Computed values

Q: What does r2SCAN+rVV10 give for Br6 Li1 Pb2 [Pnnm]?
A: The real dielectric function ε1(633 nm) is 3.9 and the imaginary part of the dielectric function at 633 nm is 1.6.

Task: estimate the r2SCAN+rVV10 result for Sc1 Te4 [P4/mcc].
Answer: real dielectric function ε1(633 nm) 8.3 and imaginary part of the dielectric function at 633 nm 16

Task: estimate the r2SCAN meta-GGA result for Ir1 Rh3 Zn2 [P4/mmm].
Answer: real dielectric function ε1(633 nm) -13 and imaginary part of the dielectric function at 633 nm 30

Task: estimate the r2SCAN meta-GGA result for La2Mg3Ag2 [C2/m].
Answer: real dielectric function ε1(633 nm) -10 and imaginary part of the dielectric function at 633 nm 15

Task: estimate the r2SCAN meta-GGA result for Ag2 Au9 Pt1 [P4/mmm].
Answer: real dielectric function ε1(633 nm) -9.9 and imaginary part of the dielectric function at 633 nm 8.2

Q: What does r2SCAN meta-GGA give for Al1 Cu8 Si2 [Immm]?
A: The real dielectric function ε1(633 nm) is -9.2 and the imaginary part of the dielectric function at 633 nm is 12.

Q: What does r2SCAN meta-GGA give for Hf2 Ir1 Pt1 [Cmcm]?
A: The real dielectric function ε1(633 nm) is 4.1 and the imaginary part of the dielectric function at 633 nm is 20.

Task: estimate the r2SCAN meta-GGA result for Ca2 Ge1 Ir2 Si1 [P4mm].
Answer: real dielectric function ε1(633 nm) 3.0 and imaginary part of the dielectric function at 633 nm 15

Task: estimate the r2SCAN meta-GGA result for Al2 In1 Zn2 [I4/mmm].
Answer: real dielectric function ε1(633 nm) -23 and imaginary part of the dielectric function at 633 nm 36

Task: estimate the r2SCAN meta-GGA result for Nd3 Pt4 [R-3].
Answer: real dielectric function ε1(633 nm) 1.8 and imaginary part of the dielectric function at 633 nm 24

Q: What does r2SCAN meta-GGA give for VWMo [Amm2]?
A: The real dielectric function ε1(633 nm) is -1.3 and the imaginary part of the dielectric function at 633 nm is 27.

Q: What does r2SCAN meta-GGA give for La2 Pd3 Pt1 Si4 [P-4m2]?
A: The real dielectric function ε1(633 nm) is -2.5 and the imaginary part of the dielectric function at 633 nm is 12.